{"compound": "3C-GaP", "system": "at 1 GPa", "experiment": "GaP (zincblende, F-43m) at ambient pressure: electron mass = 0.35 m_e (X minimum)", "method": "PBEsol", "conduction-band effective mass [m_0]": 0.30}
{"compound": "ordered Al0.5In0.5N", "space_group": "R-3m", "method": "PBE", "conduction-band effective mass [m_0]": 0.19}
{"compound": "hafnium platinum silicide HfPtSi", "space_group": "F-43m", "system": "+2.4% biaxial strain in the (001) plane, other dimensions held", "method": "LDA", "remark": "doubtful", "conduction-band effective mass [m_0]": 1.13}
{"compound": "bismuth niobium oxide BiNbO4", "space_group": "C2/c", "method": "r2SCAN", "conduction-band effective mass [m_0]": 1.39}
{"compound": "B4N3P", "space_group": "Cm", "system": "+1.5% biaxial strain in the (001) plane", "method": "PBEsol", "conduction-band effective mass [m_0]": 0.43}
{"compound": "AsO4P", "space_group": "Pnma", "system": "two-dimensional structure, 1 layer", "method": "rev-vdW-DF2", "conduction-band effective mass [m_0]": 1.67}
{"compound": "AsGaIn2P2", "space_group": "I-4m2", "method": "PBEsol", "conduction-band effective mass [m_0]": 0.04}
{"compound": "Ba4TeSe3", "space_group": "Pm-3m", "method": "PBE", "conduction-band effective mass [m_0]": 0.34}
{"compound": "B2NP", "space_group": "Amm2", "method": "GFN1-xTB (tight binding)", "conduction-band effective mass [m_0]": 0.72}
{"compound": "zinc hafnium oxide ZnHfO3", "space_group": "R3c", "method": "PW91", "conduction-band effective mass [m_0]": 0.40}
{"compound": "calcium cadmium phosphide CaCd2P2", "space_group": "P-3m1", "method": "PBEsol", "conduction-band effective mass [m_0]": 0.11}
{"compound": "iridium fluoride IrF3", "space_group": "R-3c", "method": "PBE", "remark": "doubtful", "conduction-band effective mass [m_0]": 7.60}